Task: estimate the r²SCAN+rVV10 with HSE06 band edges result for the HfNCl/MoS₂ vdW heterojunction (remark: this method failed a lab check: barrier for holes).
Answer: hole barrier from the lower sheet into the upper 1.22 eV

Q: What does r²SCAN+rVV10 with HSE06 band edges give for PtSe2 on MoS2 (remark: this method failed a lab check: barrier for holes)?
A: The hole barrier from the lower sheet into the upper is -0.359 eV.